Calculated properties

Calculations on Ga2CuSe3S (space group P1) with HSE06 hybrid DFT yield a maximum absolute local magnetic moment on Cu (atomic-sphere integration) of 0.33 Bohr magnetons and a maximum absolute local magnetic moment on Se (atomic-sphere integration) of 0.16 Bohr magnetons.
With r2SCAN with spin–orbit coupling, we obtain for electrons as charge carriers in pentahydroborite (CaB2O(OH)6·2H2O) a maximum PF/τ at room temperature of 3.1 ×10¹⁰ W/(m K² s), a maximum PF/τ at 600 K of 8.5 ×10¹⁰ W/(m K² s) and a maximum PF/τ at 900 K of 15 ×10¹⁰ W/(m K² s).
With r2SCAN+rVV10, we obtain for ZrTlNaCl6 (space group P-31c) an EFG Vzz (Zr) of -0.60 ×10²¹ V/m², an EFG asymmetry parameter η at the Zr site of 0.00, a magnitude of the Zr quadrupole coupling constant of 2.57 MHz, a frequency of the uppermost Zr NQR line of 0.770 MHz, an EFG Vzz (Cl) of 6.06 ×10²¹ V/m² and an EFG asymmetry parameter η at the Cl site of 0.29.
Calculations on Gd2CF2 (space group P-3m1) with r2SCAN and HSE06 yield a position of the strongest infrared absorption band of 193 cm⁻¹, a highest infrared intensity among the vibrational modes of 2925 km/mol, a total integrated IR intensity of 5848 km/mol and a highest infrared-active longitudinal optical mode frequency of 562 cm⁻¹.